According to r2SCAN+D3(BJ), ZrS3 [P2_1/m] (remark: without LO-TO splitting) has a highest phonon wavenumber at q = 0 (without LO–TO splitting) of 540 cm-1. Experimentally, it has a highest zone-centre phonon of 530 cm⁻¹ (298 K, Ag mode, Raman).
According to PBEsol, K2PtCl6-type Rb2PbCl6 (fixed Rb2PoCl6 cell) (remark: without LO-TO splitting) has a highest phonon wavenumber at q = 0 (without LO–TO splitting) of 267 cm-1.
At the r2SCANh level, SrTa6O16 [Amm2] (remark: without LO-TO splitting) shows a highest phonon wavenumber at q = 0 (without LO–TO splitting) of 913 cm-1.
At the r2SCAN level, Ti2Sn [I4/mmm] (+3.6% shear strain between [001] and [100]) (remark: without LO-TO splitting) shows a highest phonon wavenumber at q = 0 (without LO–TO splitting) of 273 cm-1.
According to CHGNet 0.3.0 (machine-learned potential), ScMnAsO [P4/nmm] ((001) in-plane biaxial strain of +0.5%) (remark: without LO-TO splitting) has a highest phonon wavenumber at q = 0 (without LO–TO splitting) of 472 cm-1.
At the r2SCAN+rVV10 level, NaFeS2 [C2/m] (remark: has imaginary modes; without LO-TO splitting) shows a highest phonon wavenumber at q = 0 (without LO–TO splitting) of 398 cm-1.
According to HSE06, Cu2ZnGeS3Te [Cm] (+1.5% shear strain between [001] and [010]) (remark: without LO-TO splitting) has a highest phonon wavenumber at q = 0 (without LO–TO splitting) of 369 cm-1.
According to GFN1-xTB (tight binding), B1 TiC (+1.5% [110] uniaxial strain, lateral dimensions fixed) (remark: without LO-TO splitting) has a highest phonon wavenumber at q = 0 (without LO–TO splitting) of 378 cm-1.
According to r2SCAN, L12 Cu3Al [Pm-3m] (remark: without LO-TO splitting) has a highest phonon wavenumber at q = 0 (without LO–TO splitting) of 305 cm-1.
At the LDA level, half-Heusler TiIrAs [F-43m] (remark: without LO-TO splitting) shows a highest phonon wavenumber at q = 0 (without LO–TO splitting) of 260 cm-1.
According to PET-OMAD-S (machine-learned potential), CaScS2 [P6_3/mmc] (remark: without LO-TO splitting) has a highest phonon wavenumber at q = 0 (without LO–TO splitting) of 313 cm-1.
According to r2SCAN, Ti2Ga3N5 [Imm2] (remark: without LO-TO splitting) has a highest phonon wavenumber at q = 0 (without LO–TO splitting) of 684 cm-1.
At the r2SCAN level, CsAcMo2O8 [P-3m1] (remark: without LO-TO splitting) shows a highest phonon wavenumber at q = 0 (without LO–TO splitting) of 958 cm-1.
At the PET-OMat-S (machine-learned potential) level, Zr3MoRh2 [P4/mmm] (remark: without LO-TO splitting) shows a highest phonon wavenumber at q = 0 (without LO–TO splitting) of 222 cm-1.
According to r2SCAN+U, inverse spinel NiGa2O4 [P4_122] (remark: without LO-TO splitting) has a highest phonon wavenumber at q = 0 (without LO–TO splitting) of 732 cm-1.
According to r2SCAN, Sr2Fe3O3S2 [Pbam] (remark: without LO-TO splitting) has a highest phonon wavenumber at q = 0 (without LO–TO splitting) of 543 cm-1.
According to r2SCAN+U, Co3B7O13Br [F222] (remark: has imaginary modes; without LO-TO splitting) has a highest phonon wavenumber at q = 0 (without LO–TO splitting) of 1250 cm-1.
At the MACE-MPA-0 (machine-learned potential) level, NaAlTe2 [R-3m] (remark: without LO-TO splitting) shows a highest phonon wavenumber at q = 0 (without LO–TO splitting) of 233 cm-1.
According to r2SCAN, Pt2Ge [P63/mmc] (remark: without LO-TO splitting) has a highest phonon wavenumber at q = 0 (without LO–TO splitting) of 255 cm-1.
According to PET-OMat-S (machine-learned potential), RuCu2Al3 [P-3m1] (remark: without LO-TO splitting) has a highest phonon wavenumber at q = 0 (without LO–TO splitting) of 317 cm-1.
At the HSE06 level, MgAg2SiS4 [I-4] (remark: without LO-TO splitting) shows a highest phonon wavenumber at q = 0 (without LO–TO splitting) of 505 cm-1.
According to SevenNet-l3i5 (machine-learned potential), Li5InO4 [P2/m] (remark: without LO-TO splitting) has a highest phonon wavenumber at q = 0 (without LO–TO splitting) of 598 cm-1.
According to r2SCAN, CrB-type NiB (remark: without LO-TO splitting) has a highest phonon wavenumber at q = 0 (without LO–TO splitting) of 795 cm-1.
At the PET-MAD-S 1.6+D3(BJ) (machine-learned potential) level, H6O2ICl [R3m] ((0001) in-plane biaxial strain of -3%) (remark: without LO-TO splitting) shows a highest phonon wavenumber at q = 0 (without LO–TO splitting) of 3010 cm-1.
At the PBEsol level, PbSn4SeTe4 [I4mm] (remark: without LO-TO splitting) shows a highest phonon wavenumber at q = 0 (without LO–TO splitting) of 129 cm-1.
At the PET-MAD-S 1.6 (machine-learned potential) level, Pt3IrSi2 [P-4m2] (remark: without LO-TO splitting) shows a highest phonon wavenumber at q = 0 (without LO–TO splitting) of 437 cm-1.
At the BEEF-vdW level, SrCd2Bi2 [P-3m1] (remark: without LO-TO splitting) shows a highest phonon wavenumber at q = 0 (without LO–TO splitting) of 109 cm-1.
According to PET-OMat-S (machine-learned potential), Mo2N [R-3m] (at a pressure of 8 GPa) (remark: without LO-TO splitting) has a highest phonon wavenumber at q = 0 (without LO–TO splitting) of 579 cm-1.
At the PET-OMat-S (machine-learned potential) level, Fe2AlSe2 [I4/mmm] (remark: without LO-TO splitting) shows a highest phonon wavenumber at q = 0 (without LO–TO splitting) of 261 cm-1.
According to r2SCAN+rVV10, ZrPtS3Te [P3m1] (on the lattice of ZrHfS3Te) (remark: without LO-TO splitting) has a highest phonon wavenumber at q = 0 (without LO–TO splitting) of 318 cm-1.
According to PET-OMat-S (machine-learned potential), Ti4MoRh3 [P4/mmm] (remark: without LO-TO splitting) has a highest phonon wavenumber at q = 0 (without LO–TO splitting) of 298 cm-1.
According to MACE-MPA-0 (machine-learned potential), FePdNi [I4mm] (remark: without LO-TO splitting) has a highest phonon wavenumber at q = 0 (without LO–TO splitting) of 248 cm-1.